Simulation summary

## PbGe2O6 in P-31m
r²SCAN results
convex hull distance ΔE_hull: 5 meV per atom
cohesive energy (E_coh): 4.61 eV per atom
ρ: 7.67 g/cm^3
energy of formation including the spin-orbit interaction: -1.508 eV per atom

## InGaAl2N4 in Amm2
PBEsol+D3(BJ) results
computed minimum direct energy gap: 1.659 eV

## RuV6Si in Pm-3
r²SCAN results
average QTAIM atomic volume of V: 11.0 Å^3
average QTAIM atomic volume of Ru: 20.3 Å^3
average QTAIM atomic volume of Si: 17.9 Å^3

## potassium tetrachlorogallate in Pnna, 300 K
r²SCAN+rVV10 results
phonon frequency below which 50% of the heat is carried: 28 1/cm
phonon frequency below which 90% of the heat is carried: 105 1/cm